r2SCAN predicts that Sr2LaRuO6 (strontium lanthanum ruthenium oxide) (space group No. 2) (remark: not the ground state) has a lowest q = 0 optical phonon frequency ν_opt (minus sign if imaginary) of 74.87 cm⁻¹. rVV10 predicts that C5H8F4N2O (space group No. 15) (external pressure of 2 GPa) has a lowest q = 0 optical phonon frequency ν_opt (minus sign if imaginary) of 40.89 cm⁻¹. PET-OMat-S (machine-learned potential) predicts that Mg2STe (space group P3m1) (-3% uniaxial strain along [0001], other dimensions held) has a lowest q = 0 optical phonon frequency ν_opt (minus sign if imaginary) of 27.74 cm⁻¹. PET-MAD-S 1.6 (machine-learned potential) predicts that SrCaCu2 intermetallic (space group No. 225) has a lowest q = 0 optical phonon frequency ν_opt (minus sign if imaginary) of 75.27 cm⁻¹. HSE12s predicts that Zn2Si (zinc silicide) (space group No. 225) has a lowest q = 0 optical phonon frequency ν_opt (minus sign if imaginary) of 138.3 cm⁻¹. PBEsol gives Sn2ZnN (tin zinc nitride) (space group No. 194) (lattice fixed to that of Ti2ZnN) a lowest q = 0 optical phonon frequency ν_opt (minus sign if imaginary) of 64.36 cm⁻¹. MACE-MPA-0 (machine-learned potential) predicts that BaSrCu3O5 (barium strontium copper oxide) (space group No. 38) (-1% equibiaxial strain in (001)) has a lowest q = 0 optical phonon frequency ν_opt (minus sign if imaginary) of 10.56 cm⁻¹. LDA gives Si5Ge (space group P3m1) a lowest q = 0 optical phonon frequency ν_opt (minus sign if imaginary) of 86.69 cm⁻¹. r2SCAN predicts that Pt5Ag intermetallic (space group No. 123) has a lowest q = 0 optical phonon frequency ν_opt (minus sign if imaginary) of 43.26 cm⁻¹. PET-OMat-S (machine-learned potential) gives ZnNiCu intermetallic (space group No. 74) a lowest q = 0 optical phonon frequency ν_opt (minus sign if imaginary) of -53.53 cm⁻¹. r2SCAN predicts that SrMgPtGe2 (strontium magnesium platinum germanide) (space group No. 119) (+2.25% equibiaxial strain in (001)) has a lowest q = 0 optical phonon frequency ν_opt (minus sign if imaginary) of 59.44 cm⁻¹. PBEsol gives Mg4Se3Te (space group No. 8) (+0.5% uniaxial strain parallel to [010]) a lowest q = 0 optical phonon frequency ν_opt (minus sign if imaginary) of 45.12 cm⁻¹, an orientationally averaged electronic relative permittivity ε_r,∞ of 5.007 and an isotropically averaged refractive index n(λ → ∞) of 2.238. r2SCAN gives TiV2MoN4 (titanium vanadium molybdenum nitride) (space group No. 156) a lowest q = 0 optical phonon frequency ν_opt (minus sign if imaginary) of 154.6 cm⁻¹. PBEsol gives ScCo2Sn intermetallic (space group No. 225) (biaxially strained by +3% in the (001) plane, cell otherwise fixed) a lowest q = 0 optical phonon frequency ν_opt (minus sign if imaginary) of 158.4 cm⁻¹. r2SCAN predicts that Ti3RePd2 intermetallic (space group No. 123) (lattice fixed to that of Ti3ReNi2) has a lowest q = 0 optical phonon frequency ν_opt (minus sign if imaginary) of 107.2 cm⁻¹. r2SCAN+D3(BJ) gives TiSnTaSe6 (titanium tin tantalum selenide) (space group No. 156) a lowest q = 0 optical phonon frequency ν_opt (minus sign if imaginary) of 19.40 cm⁻¹.